{"compound": "LiLuO2", "space_group": "Pbca", "method": "HSE06 hybrid DFT", "unit cell volume [Å³]": 373.4, "number of atoms in the cell": 32, "volume per atom [Å³]": 11.67}